DFT results

When trigonal Ru-Rh-Pd compound RuRh2Pd2 (P-3m1) is calculated with DFT (r2SCAN), the PDOS(E_F) of ruthenium 4d orbitals per eV per atom of Ru is 0.91, the PDOS(E_F) of rhodium 4d orbitals per eV per atom of Rh is 0.98 and the PDOS(E_F) of palladium 4d orbitals per eV per atom of Pd is 1.04. We ran DFT (r2SCAN) on orthorhombic La3Ir4Ge4 (lanthanum iridium germanide) (Immm) and found that its PDOS(E_F) of lanthanum 5d orbitals per eV per atom of La is 0.50, its PDOS(E_F) of lanthanum 4f orbitals per eV per atom of La is 0.085, its PDOS(E_F) of iridium 5d orbitals per eV per atom of Ir is 0.38, its PDOS(E_F) of germanium 4s orbitals per eV per atom of Ge is 0.029 and its PDOS(E_F) of germanium 4p orbitals per eV per atom of Ge is 0.36.